CsLi2Cu2Br6 (C2/m) / r2SCAN+U+rVV10 / volume 25.7 Å³/atom